Computed values

At the r²SCAN level, cobalt nickel gallium germanide (CoNi2Ga2Ge) in Cmmm shows a V/N of 13.7 Å³/atom.